First-principles data

Compound & Symmetry & Case & Functional & Result \\
\hline
scandium vanadium oxide (ScV$_{2}$O$_{4}$) & I4$_{1}$/amd & - & r2SCAN+U & mean Bader charge (Sc) 2.03 e; mean Bader charge (V) 1.76 e; mean Bader charge (O) -1.38 e \\
Cu3V1.5P0.5O8 & P-1 & random alloy & hybrid DFT (HSE06) & theoretical band gap 3.33 eV \\